Simulation summary

Compound & Space group & Case & Method & Result \\
\hline
triclinic gallium selenide (GaSe2) & P-1, No. 2 & at 600 K & r2SCAN+rVV10 & κL 1.8 W/mK; monoisotopic lattice thermal conductivity 1.8 W/mK; lattice thermal conductivity of a polycrystal with 100 nm grains 1.5 W/mK; lattice thermal diffusivity 1.1 mm²/s; CV 1.59 MJ/(m³ K); heat-capacity-weighted anharmonic phonon linewidth as a percentage of frequency 3.8 \\
GaAlF6 & R-3 & (01-12) surface, ending in F over 2 F, from the bulk band edges & DFT-r2SCAN & surface ionization potential (IP) 12.20 eV \\
In0.4375Al0.0625Ga0.5As–indium phosphide heterointerface on a (001) InP substrate & - & - & HSE06+SOC & conduction-band edge of InP above that of In0.4375Al0.0625Ga0.5As 0.205 eV; valence-band edge of In0.4375Al0.0625Ga0.5As above that of InP 0.428 eV; computed energy gap of In0.4375Al0.0625Ga0.5As 0.751 eV; computed energy gap of InP 1.384 eV \\
triclinic As1 S4 Y1 & P-1, No. 2 & atomically thin sheet, 2 layers & rev-vdW-DF2 & cleavage energy Ecl 0.27 J/m^2 \\